DFT results

Calculations on tetragonal SmPd₅Ag₂ [I4/mmm] with phonons alone in PBEsol, at 300 K yield a mean free path of electrons at 300 K of 24.0 nm.